DFT results

Ag<sub>2</sub>Ge<sub>2</sub>Nd in I4/mmm, No. 139 was studied in r²SCAN, where its nearest-neighbour Ge–Ge distance equals 2.43 Å, its first-neighbor distance r(Ag–Ge) equals 2.64 Å and its first-neighbor distance r(Nd–Ge) equals 3.26 Å.
Within r²SCAN, CrMn<sub>6</sub>N<sub>2</sub>Sn in P4/mmm, No. 123 is found to have a first-neighbor distance r(Cr–N) of 1.98 Å, a first-neighbor distance r(Mn–N) of 1.99 Å, a nearest-neighbour Mn–Mn distance of 2.80 Å and a first-neighbor distance r(Mn–Sn) of 2.88 Å.
Within r²SCAN, Y5Re2O12 in C2/m is found to have a first-neighbor distance r(Re–O) of 1.95 Å and a first-neighbor distance r(Y–O) of 2.21 Å.
Within r²SCAN, Au<sub>2</sub>MgPd in I-4m2, No. 119 is found to have a first-neighbor distance r(Mg–Au) of 2.86 Å and a first-neighbor distance r(Pd–Au) of 2.86 Å.
Within r²SCAN, Ac<sub>2</sub>Ce<sub>2</sub>O<sub>7</sub> in Fd-3m, No. 227 is found to have a first-neighbor distance r(Ce–O) of 2.26 Å and a first-neighbor distance r(Ac–O) of 2.47 Å.
Ac<sub>2</sub>PaS<sub>6</sub>Tl<sub>2</sub> in C2/m, No. 12 was studied in r2SCAN+rVV10, where its first-neighbor distance r(Pa–S) equals 2.75 Å, its first-neighbor distance r(Ac–S) equals 2.97 Å and its first-neighbor distance r(Tl–S) equals 3.18 Å.
Ca<sub>3</sub>Se<sub>4</sub>Sn in Cmmm, No. 65 was studied in r2SCAN+rVV10, where its first-neighbor distance r(Ca–Se) equals 2.94 Å and its first-neighbor distance r(Sn–Se) equals 3.00 Å.
La<sub>4</sub>N<sub>2</sub>Sb<sub>3</sub>Sr<sub>2</sub> in I4/mmm, No. 139 was studied in r2SCAN+rVV10, where its first-neighbor distance r(La–N) equals 2.51 Å, its first-neighbor distance r(Sr–N) equals 2.58 Å, its first-neighbor distance r(La–Sb) equals 3.35 Å and its first-neighbor distance r(Sr–Sb) equals 3.40 Å.
AlCrPd<sub>6</sub> in Cmmm, No. 65 was studied in r²SCAN, where its first-neighbor distance r(Pd–Al) equals 2.54 Å and its first-neighbor distance r(Cr–Pd) equals 2.63 Å.
Within r2SCAN+rVV10, Br<sub>2</sub>CsK<sub>2</sub>ORb in I4mm, No. 107 is found to have a first-neighbor distance r(K–O) of 2.59 Å, a first-neighbor distance r(Rb–O) of 2.67 Å, a first-neighbor distance r(Cs–O) of 2.75 Å and a first-neighbor distance r(K–Br) of 3.45 Å.
Pt<sub>9</sub>VY<sub>2</sub> in P4/mmm, No. 123 was studied in r²SCAN, where its nearest-neighbour Pt–Pt distance equals 2.73 Å, its first-neighbor distance r(V–Pt) equals 2.73 Å and its first-neighbor distance r(Y–Pt) equals 2.85 Å.
SrAgScTe2Se in Cmcm was studied in r2SCAN+rVV10, where its first-neighbor distance r(Ag–Se) equals 2.61 Å, its first-neighbor distance r(Ag–Te) equals 2.72 Å, its first-neighbor distance r(Sc–Se) equals 2.89 Å and its first-neighbor distance r(Sr–Se) equals 3.15 Å.
Co<sub>2</sub>NZr<sub>8</sub> in C2/m, No. 12 was studied in r²SCAN, where its first-neighbor distance r(Zr–N) equals 2.24 Å and its first-neighbor distance r(Zr–Co) equals 2.56 Å.
La2YCo9 in R-3m was studied in r²SCAN, where its nearest-neighbour Co–Co distance equals 2.32 Å, its first-neighbor distance r(Y–Co) equals 2.95 Å and its first-neighbor distance r(La–Co) equals 3.00 Å.
Within r2SCAN+rVV10, CeK<sub>3</sub>Se<sub>6</sub>Zr<sub>2</sub> in C2/m, No. 12 is found to have a first-neighbor distance r(Zr–Se) of 2.74 Å, a first-neighbor distance r(Ce–Se) of 2.93 Å and a first-neighbor distance r(K–Se) of 3.15 Å.
CoCs<sub>3</sub>F<sub>9</sub>Zn<sub>2</sub> in R-3m, No. 166 was studied in r2SCAN+U, where its first-neighbor distance r(Zn–F) equals 2.04 Å, its first-neighbor distance r(Co–F) equals 2.05 Å and its first-neighbor distance r(Cs–F) equals 3.09 Å.
Within r²SCAN, B<sub>6</sub>Nb<sub>2</sub>Ti<sub>2</sub>V in Cmmm, No. 65 is found to have a nearest-neighbour B–B distance of 1.72 Å, a first-neighbor distance r(Ti–B) of 2.30 Å, a first-neighbor distance r(Nb–B) of 2.37 Å and a first-neighbor distance r(V–B) of 2.39 Å.
Within r²SCAN, Au<sub>2</sub>Pd<sub>5</sub>Zn<sub>2</sub> in C2/m, No. 12 is found to have a first-neighbor distance r(Pd–Zn) of 2.62 Å, a nearest-neighbour Pd–Pd distance of 2.70 Å and a first-neighbor distance r(Pd–Au) of 2.71 Å.
Within r²SCAN, Ge<sub>2</sub>RuSm<sub>2</sub> in C2/m, No. 12 is found to have a first-neighbor distance r(Ru–Ge) of 2.45 Å and a first-neighbor distance r(Sm–Ge) of 2.96 Å.
Co<sub>2</sub>O<sub>5</sub>Sr<sub>2</sub> in P4/mmm, No. 123 was studied in r2SCAN+U, where its first-neighbor distance r(Co–O) equals 1.81 Å and its first-neighbor distance r(Sr–O) equals 2.68 Å.
Within r²SCAN, Cu<sub>2</sub>S<sub>7</sub>Th<sub>3</sub> in P6<sub>3</sub>, No. 173 is found to have a first-neighbor distance r(Cu–S) of 2.22 Å and a first-neighbor distance r(Th–S) of 2.72 Å.
Au<sub>2</sub>BiCa in Fm-3m, No. 225 was studied in r²SCAN, where its first-neighbor distance r(Au–Bi) equals 3.11 Å and its first-neighbor distance r(Ca–Au) equals 3.11 Å.
Ca5Ga2Sb in I4/mcm was studied in r²SCAN, where its nearest-neighbour Ga–Ga distance equals 2.57 Å, its first-neighbor distance r(Ca–Ga) equals 3.10 Å and its first-neighbor distance r(Ca–Sb) equals 3.39 Å.
Within r²SCAN, AgF<sub>3</sub>Pd in P2<sub>1</sub>/m, No. 11 is found to have a first-neighbor distance r(Pd–F) of 1.96 Å and a first-neighbor distance r(Ag–F) of 2.37 Å.
C<sub>28</sub>H<sub>28</sub>O<sub>2</sub>P<sub>2</sub> in P-1, No. 2 was studied in r2SCAN+rVV10, where its first-neighbor distance r(C–H) equals 1.08 Å, its nearest-neighbour C–C distance equals 1.39 Å and its first-neighbor distance r(P–O) equals 1.50 Å.
Within r2SCAN+rVV10, K<sub>3</sub>MnTe<sub>6</sub>Zr<sub>2</sub> in C2/m, No. 12 is found to have a first-neighbor distance r(Zr–Te) of 2.89 Å, a first-neighbor distance r(Mn–Te) of 2.90 Å and a first-neighbor distance r(K–Te) of 3.39 Å.
AmBa<sub>2</sub>CaO<sub>6</sub> in P2<sub>1</sub>/c, No. 14 was studied in r²SCAN, where its first-neighbor distance r(Am–O) equals 2.05 Å, its first-neighbor distance r(Ca–O) equals 2.30 Å and its first-neighbor distance r(Ba–O) equals 2.69 Å.
Ag<sub>3</sub>Cl<sub>6</sub>Pu in R-3, No. 148 was studied in r2SCAN+U, where its first-neighbor distance r(Ag–Cl) equals 2.66 Å and its first-neighbor distance r(Pu–Cl) equals 2.74 Å.
Within r²SCAN, Ga<sub>3</sub>Pt<sub>4</sub>SnSr<sub>2</sub> in P-4m2, No. 115 is found to have a first-neighbor distance r(Pt–Ga) of 2.51 Å, a first-neighbor distance r(Pt–Sn) of 2.65 Å and a first-neighbor distance r(Sr–Pt) of 3.32 Å.
Within r2SCAN+rVV10, IOTh in R-3m, No. 166 is found to have a first-neighbor distance r(Th–O) of 2.33 Å and a first-neighbor distance r(Th–I) of 3.31 Å.
Within r²SCAN, Ba4Pd4In in P42/n is found to have a first-neighbor distance r(Pd–In) of 2.68 Å and a first-neighbor distance r(Ba–Pd) of 3.13 Å.
Within r²SCAN, CuMoPt<sub>6</sub> in P4/mmm, No. 123 is found to have a first-neighbor distance r(Mo–Pt) of 2.74 Å, a nearest-neighbour Pt–Pt distance of 2.74 Å and a first-neighbor distance r(Pt–Cu) of 2.75 Å.